{"compound": "dysprosium niobium silicide Dy2Nb3Si4", "space_group": "P2_1/c, No. 14", "method": "DFT-r2SCAN", "unit-cell volume (18 atoms) [Å³]": 323.1}
{"compound": "WZrS4", "space_group": "P-6m2", "method": "GFN1-xTB (tight binding)", "remark": "doubtful: it relaxed to a cell whose proportions differ from the given one's by over 8%", "unit cell volume (Z = 1) [Å³]": 114.2}
{"compound": "Hf4TiC5", "space_group": "R-3m", "method": "SevenNet-l3i5 (machine-learned potential)", "volume of the unit cell (hexagonal axes) [Å³]": 362.9, "number of formula units Z": 3}
{"compound": "VFe2Pt2 intermetallic", "space_group": "C2/m, No. 12", "method": "DFT-r2SCAN", "unit cell volume (Z = 2) [Å³]": 138.8}
{"compound": "Sr16Zr7PoO32", "space_group": "P-1, No. 2", "method": "r2SCAN0", "volume of the conventional unit cell [Å³]": 863.5, "number of formula units Z": 1, "volume per atom [Å³]": 15.42}
{"compound": "potassium niobium oxide K3NbO8", "space_group": "I-42m, No. 121", "method": "DFT-r2SCAN", "unit-cell volume (Z = 2) [Å³]": 359.8}
{"compound": "HfTiN2", "space_group": "R-3m", "method": "DFT-r2SCAN", "cell volume V (hexagonal axes, 12 atoms) [Å³]": 127.3, "volume per atom [Å³]": 10.61}
{"compound": "V4AuSnC2", "space_group": "P-6m2", "method": "DFT-r2SCAN", "conventional cell volume (Z = 1) [Å³]": 103.1}
{"compound": "wurtzite GaAs", "method": "WC", "volume of the unit cell (Z = 2) [Å³]": 92.45}
{"compound": "ZnGe2O5", "space_group": "C2/c, No. 15", "method": "rigid-ion Morse (force field)", "conventional cell volume (Z = 4) [Å³]": 360.3}
{"compound": "TlCdAsTe3", "space_group": "R3m", "method": "DFT-r2SCAN", "conventional cell volume (hexagonal axes, 18 atoms) [Å³]": 590.9}
{"compound": "V2WRe2 intermetallic", "space_group": "R-3m, No. 166", "method": "DFT-r2SCAN", "cell volume V (hexagonal axes, Z = 3) [Å³]": 214.0}
{"compound": "MgYTl intermetallic", "space_group": "P-62m, No. 189", "method": "DFT-PBEsol", "unit cell volume (Z = 3) [Å³]": 221.7}
{"compound": "TlOCN", "space_group": "Ima2", "method": "DFT-PBE", "cell volume V [Å³]": 311.4, "number of atoms in the cell": 16}
{"compound": "Mg3Cd4S2Se5", "space_group": "R3m", "method": "AM05", "cell volume V (hexagonal axes) [Å³]": 1131, "number of atoms in the cell": 42}
{"compound": "MgYAu2Zn2 intermetallic", "space_group": "P-3m1, No. 164", "method": "r2SCAN+D3(BJ)-ATM+SOC", "unit-cell volume (6 atoms) [Å³]": 111.3}
{"compound": "SnSi7", "space_group": "P-43m", "method": "DFT-PBEsol", "unit-cell volume (8 atoms) [Å³]": 173.2, "volume per atom [Å³]": 21.65}
{"compound": "TlRu2VO8", "space_group": "C2", "method": "DFT-r2SCAN", "cell volume V [Å³]": 1020, "number of formula units Z": 6}
{"compound": "Ba3P3O10Cl", "space_group": "Pca2_1, No. 29", "method": "HSEsol", "cell volume [Å³]": 1105, "number of atoms in the cell": 68}
{"compound": "Rb2PoCl6", "space_group": "P4_2/m, No. 84", "method": "DFT-r2SCAN", "unit cell volume [Å³]": 679.3, "number of atoms in the cell": 18}
{"compound": "Hf3Ti3CoSeS", "space_group": "P-6, No. 174", "method": "DFT-r2SCAN", "volume of the conventional unit cell (Z = 1) [Å³]": 146.9}
{"compound": "Ge3SSe2", "space_group": "Immm, No. 71", "method": "DFT-PBE", "cell volume (12 atoms) [Å³]": 262.0, "volume per atom [Å³]": 21.83}
{"compound": "Ba2Sn3O8", "space_group": "C2/m", "method": "DFT-r2SCAN", "unit-cell volume [Å³]": 421.7, "number of formula units Z": 2, "volume per atom [Å³]": 16.22}
{"compound": "palladium chloride PdCl2", "space_group": "P-3m1, No. 164", "method": "r2SCAN+rVV10", "conventional cell volume (Z = 1) [Å³]": 64.98}